DFT results

YTiN2 [R-3m] by PBEsol+DMFT → largest long-lived d-shell local moment in the paramagnetic state 0.089 μ_B, largest unscreened (instantaneous) d-shell local moment 1.370 μ_B, quasiparticle mass renormalization 1.137
Co2NiAg [P4mm], (110) face, 3.7 Å thick by PBEsol+DMFT → largest long-lived d-shell local moment in the paramagnetic state 1.441 μ_B, largest unscreened (instantaneous) d-shell local moment 1.810 μ_B, quasiparticle mass renormalization 4.388
Fe5Ga2Si [I4/mmm] by PBEsol+DMFT → largest long-lived d-shell local moment in the paramagnetic state 2.116 μ_B, largest unscreened (instantaneous) d-shell local moment 2.461 μ_B
Ti4FeZn [P4/mmm] by PBEsol+DMFT → largest long-lived d-shell local moment in the paramagnetic state 0.153 μ_B, largest unscreened (instantaneous) d-shell local moment 1.699 μ_B, quasiparticle mass renormalization 1.201